Computed values

## Cu3MnSe4 [I-42m, #121]
r²SCAN results
convex hull distance ΔE_hull: 42 meV atom⁻¹
cohesive energy per atom: 3.48 eV atom⁻¹
electronic density of states at the Fermi level N(EF): 0.68 per eV per atom
Sommerfeld constant without mass enhancement: 12.80 mJ/(mol K²)
volumetric mass density: 5.54 g cm⁻³

## Ta4NiPt [P4/mcc, #124]
r²SCAN results
convex hull distance ΔE_hull: 58 meV atom⁻¹
cohesive energy per atom: 7.37 eV atom⁻¹
electronic density of states at the Fermi level N(EF): 0.72 per eV per atom
Sommerfeld constant without mass enhancement: 10.20 mJ/(mol K²)
volumetric mass density: 16.36 g cm⁻³
E_form (SOC): -0.361 eV atom⁻¹

## Ag6SbBr12 [R-3, #148]
r2SCAN+rVV10 results
convex hull distance ΔE_hull: 40 meV atom⁻¹
cohesive energy per atom: 2.48 eV atom⁻¹
electronic density of states at the Fermi level N(EF): 0.36 per eV per atom
Sommerfeld constant without mass enhancement: 16.0 mJ/(mol K²)
volumetric mass density: 5.44 g cm⁻³
E_form (SOC): -0.392 eV atom⁻¹

## Cu3Au12Al [P4/mmm, #123]
r²SCAN results
convex hull distance ΔE_hull: 36 meV atom⁻¹
cohesive energy per atom: 3.58 eV atom⁻¹
electronic density of states at the Fermi level N(EF): 0.31 per eV per atom
Sommerfeld constant without mass enhancement: 11.5 mJ/(mol K²)
volumetric mass density: 16.45 g cm⁻³
E_form (SOC): -0.071 eV atom⁻¹

## Au4Sn3Sb [I4/mmm, #139]
r²SCAN results
convex hull distance ΔE_hull: 37 meV atom⁻¹
cohesive energy per atom: 3.32 eV atom⁻¹
electronic density of states at the Fermi level N(EF): 0.44 per eV per atom
Sommerfeld constant without mass enhancement: 8.32 mJ/(mol K²)
volumetric mass density: 11.39 g cm⁻³
E_form (SOC): -0.068 eV atom⁻¹

## Y2Ni2Si [C2/c, #15]
r²SCAN results
convex hull distance ΔE_hull: 20 meV atom⁻¹
cohesive energy per atom: 5.08 eV atom⁻¹
electronic density of states at the Fermi level N(EF): 0.61 per eV per atom
Sommerfeld constant without mass enhancement: 7.15 mJ/(mol K²)
volumetric mass density: 6.05 g cm⁻³

## ZrNiPdGa [F-43m, #216]
r²SCAN results
convex hull distance ΔE_hull: 100 meV atom⁻¹
cohesive energy per atom: 4.93 eV atom⁻¹
electronic density of states at the Fermi level N(EF): 0.72 per eV per atom
Sommerfeld constant without mass enhancement: 6.84 mJ/(mol K²)
volumetric mass density: 8.85 g cm⁻³

## Ca3ZnGe3 [C2/m]
r²SCAN results
convex hull distance ΔE_hull: 29 meV atom⁻¹
cohesive energy per atom: 3.44 eV atom⁻¹
electronic density of states at the Fermi level N(EF): 0.21 per eV per atom
Sommerfeld constant without mass enhancement: 3.43 mJ/(mol K²)
volumetric mass density: 4.19 g cm⁻³